Crystal, Space group, Case, Method, Remark, Result
tetragonal InTi₃, I4/mmm, -, DFT-r2SCAN, -, mass density 5.88 g/cm3
monoclinic SnPtY₂, P2₁/m, -, DFT-r2SCAN, -, mean atomic volume 25.1 Å³ per atom
cubic Rb₃SeO₄F, P-43m, -, SevenNet-0 (machine-learned potential), -, longitudinal wave velocity of the polycrystalline aggregate 3.351 km/s; polycrystalline shear wave velocity 1.781 km/s; Debye temperature from elastic constants 211.1 K
monoclinic Pt₅PdSe₁₂, C2/m, -, r2SCAN+rVV10, -, mean atomic volume 21.9 Å³ per atom
Pm-3m VRh3(100) on Pm-3n Nb3Au(100), -, -, r2SCAN+rVV10, -, W_sep 5.18 J m-2; shortest interatomic distance across the interface 2.56 Å; contact potential difference 0.51 eV
orthorhombic ZnBa₂Se₃, Pnma, spin polarization neglected, DFT-r2SCAN, -, heat of formation -1.88 eV atom⁻¹
Ag10Si3S11, P-1, "Cr on Ag's site, site 2i at 0.01 0.27 0.31", DD-RSH-CAM, -, trap depth Ec − Et (+1/0) 0.55 eV
AgCd2GaS4, Pmn21, "Cd on Ga's site, in the growth that favours it most", r2SCAN with HSE06 band edges, -, ΔEf(q = +1) with the Fermi energy at the VBM 1.63 eV; ΔEf(q = 0) with the Fermi energy at the VBM 1.11 eV; ΔEf(q = -1) with the Fermi energy at the VBM 1.79 eV
triclinic TlC₆OF₅, P-1, valence-band holes, HSE06+SOC, "The holes are so heavy that they may hop rather than move in bands, which the calculation assumes", 300 K Seebeck coefficient when doped to 1e+18 carriers per cubic centimeter 655 uV/K; 300 K Seebeck coefficient when doped to 1e+19 carriers per cubic centimeter 457 uV/K; 300 K Seebeck coefficient when doped to 1e+20 carriers per cubic centimeter 262 uV/K; 300 K Seebeck coefficient when doped to 1e+21 carriers per cubic centimeter 88 uV/K
monoclinic Y₂K₅Si₄O₁₃F, P2₁/m, "F_{O} center, 2e site (0.72, 0.25, 0.49)", DFT-HSE06, -, trap level Et − Ev (+1/−1) 4.78 eV; trap depth Ec − Et (+1/−1) 1.39 eV
monoclinic HfPu₂K₂Se₆, C2/m, -, r2SCAN+rVV10, -, "Se 4p PDOS per atom integrated over occupied states 4.6; selenium 4p band centre (filled states only, valence band top at zero) -2.53 eV"
monoclinic AuPd₆Sr₂Sb, C2/m, -, DFT-HSE06, -, calculated band gap with SOC 0.00 eV
orthorhombic Pt₅Rh₂Fe, Fmmm, -, DFT-r2SCAN, -, iron 3d density of states at the Fermi energy per eV per iron atom 0.57; rhodium 4d density of states at the Fermi energy per eV per rhodium atom 1.36; platinum 5d density of states at the Fermi energy per eV per platinum atom 0.82
monoclinic Fe₂Ge₃O₈, C2/m, -, r2SCAN+U, -, mean Fe spin magnetic moment including the spin polarization it induces 4 μB
tetragonal Al₄Ni₃Mn, P4/mmm, -, DFT-r2SCAN, -, logarithmic derivative of the magnetic moment with respect to volume 1.78; K 137 GPa
hexagonal indium sesquiselenide, P6₃mc, -, TASK, -, calculated difference between the minimum direct gap and the fundamental gap with the TASK functional 0.28 eV
tetragonal InZnMg₂, P4/mmm, "(001)-oriented surface, outermost layer Mg, subsurface Zn", DFT-r2SCAN, -, work function Φ 3.41 eV
Heusler SnPd₂Sc, Fm-3m, -, DFT-r2SCAN, -, wavelength of the dip in R(λ) 470 nm; R_min at the reflectivity dip 32 %
monoclinic MoMnSr₂O₆, -, "(010)-oriented surface, outermost layer O, subsurface O", r2SCAN+U, -, atom-projected moment m of the Mn atoms closest to the surface 3.91 μB
monoclinic Sn₃Si₅GeC₃, Cm, "(001) in-plane biaxial strain of +3%, no out-of-plane cell relaxation", HISS+SOC, -, calculated band-gap energy 0.45 eV
Sr2AgIrO6, P-1, -, DFT-r2SCAN, -, C44 41.3 GPa; C55 37.4 GPa; C66 23.8 GPa; C14 -5.3 GPa; C15 -11.6 GPa; C16 -6.4 GPa
orthorhombic Zr₆AlN₄, Cmcm, -, DFT-r2SCAN, -, ε2^inter(0.5 eV) 61; ε2^inter(0.75 eV) 46; ε2^inter(1 eV) 39; ε2^inter(1.25 eV) 30; ε2^inter(1.5 eV) 24; ε2^inter(2 eV) 16
orthorhombic K₂InCl₅·H₂O, Pnma, -, DFT-r2SCAN, -, hole effective mass along b 4.6 m_0; mh* (∥ c) 43 m_0
orthorhombic Sn₃Pt₂PdY₂La, Amm2, -, DFT-r2SCAN, -, Bader volume averaged over La sites 20.8 Å^3; Bader volume averaged over Y sites 15.6 Å^3; Bader volume averaged over Pd sites 21.5 Å^3; Bader volume averaged over Pt sites 28.3 Å^3; Bader volume averaged over Sn sites 24.0 Å^3
SrSi, Pnma, -, HSEsol, -, calculated band-gap energy 0.00 eV
ThPtH, P21/m, -, DFT-r2SCAN, -, real permittivity ε′ at 633 nm 5.0; ε2 at 633 nm 15
cubic Na₉PTe₃, Pm-3m, -, DFT-r2SCAN, -, heat of formation -0.90 eV atom⁻¹
dolomite (calcium magnesium dicarbonate), -, -, DFT-r2SCAN, -, isochoric specific heat capacity (298 K) 0.832 kJ/(kg K)
monoclinic RuNdBa₂O₆, C2/m, "(100)-oriented surface, outermost layer O, subsurface 2 Ba, from the bulk band edges", DFT-HSE06, 4f levels left out, surface ionization potential 4.41 eV
Fe2PtNi9, Cmmm, -1.5% uniaxial strain along [001], EAM (force field), -, strain energy per atom 0.808 meV per atom; tension-positive uniaxial stress -1.487 GPa
monoclinic Nb₂TaTi₅, Cm, -, DFT-r2SCAN, -, Ti 3d PDOS per atom integrated over occupied states 2.9; occupied Ti 3d band centre relative to EF -1.30 eV; Ta 5d PDOS per atom integrated over occupied states 4.2; occupied Ta 5d band centre relative to EF -1.67 eV; Nb 4d PDOS per atom integrated over occupied states 4.5; occupied Nb 4d band centre relative to EF -1.66 eV
Sb₂S₃ (100)/K₂HgO₂ (001) heterojunction, -, -, r2SCAN+rVV10 with HSE06 band edges, -, valence band lineup (film measured from the substrate) -1.00 eV; conduction band lineup (film measured from the substrate) -2.51 eV